We ran r2SCAN+rVV10 on VCo4Ga3 (I4/mmm) (remark: other calculations of this phase find no net moment) and found that its magnetic moment is 2.50 μB per formula unit.
We ran DFT (r2SCAN) on KLiMnCl6 (P312) (remark: another spin order may be lower) and found that its magnetic moment per formula unit is 3.00 μB.